Crystal & Space group & Theory & Width of the energy range where the principal components of Re ε differ in sign [eV] & Mean ε2 over 800–2500 nm (interband only, no Drude term) \\
\hline
LaPd$_3$Ge & Cmcm, orthorhombic & DFT (r2SCAN) & 0.00 & 30 \\
Ba$_2$Au$_3$ZnIn$_4$ & P$\bar{4}$m2, tetragonal & DFT (r2SCAN) & 0.00 & 26 \\
Sr$_2$Rh$_2$Al$_3$ & C2/m, monoclinic & DFT (r2SCAN) & 0.00 & 35 \\
Ca2Au3Ga5 & Ibam & DFT (r2SCAN) & 0.00 & 39 \\
CaMgCu$_2$Ga$_2$ & P$\bar{3}$m1, trigonal & DFT (r2SCAN) & 0.86 & 23 \\
La3Mg2Au3In & Amm2 & DFT (r2SCAN) & 0.00 & 36 \\
Mn$_3$NiAl$_4$ & P4/mmm, tetragonal & DFT (r2SCAN) & 0.00 & 35 \\
YCu$_2$AlSi & I4mm, tetragonal & DFT (r2SCAN) & 0.00 & 18 \\
LaYRh$_6$B$_4$ & Pmmm, orthorhombic & DFT (r2SCAN) & 0.00 & 30 \\
Y$_3$AuIn$_2$ & P4/mmm, tetragonal & DFT (r2SCAN) & 0.00 & 27 \\
La$_3$Ag$_6$In$_5$ & Immm, orthorhombic & DFT (r2SCAN) & 0.00 & 36 \\
SrMgPd5P2 & P4/mmm & DFT (r2SCAN) & 0.00 & 40 \\
V$_4$AuC$_3$ & P6$_3$/mmc, hexagonal & DFT (r2SCAN) & 0.00 & 54 \\
ordered AgIn$_{0.5}$Ga$_{0.5}$ & R3m, rhombohedral & DFT (r2SCAN) & 0.00 & 45 \\
Tl$_5$Ca$_3$Cl$_{12}$ & P$\bar{6}$2m, hexagonal & r2SCAN+rVV10 & 0.00 & 0.84 \\
Dy$_3$Zn$_{11}$ & Immm, orthorhombic & DFT (r2SCAN) & 0.00 & 40 \\
SrPdZn & P63/mmc & DFT (r2SCAN) & 0.00 & 18 \\
La$_5$Al$_4$ & C2/m, monoclinic & DFT (r2SCAN) & 0.00 & 45 \\
Ti$_6$PdN & P$\bar{1}$, triclinic & DFT (r2SCAN) & 0.00 & 43 \\
SrPtZn$_4$ & P$\bar{6}$m2, hexagonal & DFT (r2SCAN) & 0.00 & 39 \\
La$_3$Mg$_3$Pd$_2$Au & P$\bar{6}$2m, hexagonal & DFT (r2SCAN) & 0.00 & 39 \\
BaCuZn$_2$ & R3m, rhombohedral & DFT (r2SCAN) & 0.00 & 24 \\
Li$_3$TiPt$_4$ & I4/mmm, tetragonal & DFT (r2SCAN) & 0.00 & 58 \\
La3Zn2Ge & P-3m1 & DFT (r2SCAN) & 0.00 & 33 \\
LaScPt2Ga & I-4m2 & DFT (r2SCAN) & 0.00 & 38 \\
Y$_2$Sc$_3$S$_4$ & P$\bar{3}$m1, trigonal & DFT (r2SCAN) & 0.00 & 31 \\
CaAg2Al5 & Immm & DFT (r2SCAN) & 0.00 & 24 \\
Sc$_4$Rh$_3$Ag & P4/mmm, tetragonal & DFT (r2SCAN) & 0.00 & 35 \\
Hf$_3$Zr$_4$TaN$_8$ & R$\bar{3}$m, rhombohedral & DFT (r2SCAN) & 0.00 & 19 \\
Cu4Au3Ga4 & P1 & DFT (r2SCAN) & 0.00 & 77 \\
CaPtGe$_2$Si & I4mm, tetragonal & DFT (r2SCAN) & 0.00 & 34 \\
BaSr$_2$Au$_2$ & P2$_1$/m, monoclinic & DFT (r2SCAN) & 0.00 & 28 \\